## AsGa4N3 in P-43m
DFT-PBEsol results
cell volume V (8 atoms): 110.5 Å³

## BrF4Ge2 in C2
r2SCAN+rVV10 results
cell volume: 511.6 Å³
number of atoms in the cell: 28
volume per atom: 18.27 Å³

## GeTeY2 in R-3m
DFT-PBE results
unit cell volume (hexagonal axes, 12 atoms): 332.5 Å³

## Nb4Ta in R-3m
MACE-MPA-0 (machine-learned potential) results
remark: doubtful: it relaxed to a cell whose proportions differ from the given one's by over 8%
cell volume V (hexagonal axes): 274.4 Å³
number of formula units Z: 3

## CGaZr2 in R3m
N12 results
volume of the unit cell (hexagonal axes, 12 atoms): 197.4 Å³

## Br4Cl2Li2Re in P-1
r2SCAN+rVV10 results
remark: not the ground state
cell volume: 217.5 Å³
number of formula units Z: 1

## K4Sb6Te6Ti9 in Pm
r2SCAN+rVV10 results
cell volume V: 1355 Å³
number of formula units Z: 2

## rock salt NZr
DFT-r2SCAN results
conventional cell volume: 96.46 Å³
number of atoms in the cell: 8

## AlBaLiTe3 in Cmcm
DFT-r2SCAN results
unit cell volume: 764.4 Å³
number of atoms in the cell: 24

## fluorite TiO2 in Fm-3m
LDA+U results
unit-cell volume: 106.6 Å³
number of atoms in the cell: 12
volume per atom: 8.887 Å³

## α-N4Si3
DFT-PBE results
unit cell volume (28 atoms): 298.9 Å³

## Nb2Ta2W in Fmm2
DFT-PBE results
conventional cell volume: 353.9 Å³
number of formula units Z: 4